Task: estimate the r2SCAN+rVV10 result for orthorhombic iridium(VI) fluoride.
Answer: computed energy band gap 1.48 eV

Task: estimate the HSE06 result for K<sub>2</sub>UNpS<sub>6</sub> [#14].
Answer: computed energy band gap 1.45 eV

Task: estimate the HSE06 result for Rb<sub>2</sub>MoF<sub>6</sub> [#164].
Answer: computed energy band gap 2.17 eV

Task: estimate the HSE06 result for NbWMoTe<sub>6</sub> [#8].
Answer: computed energy band gap 0.00 eV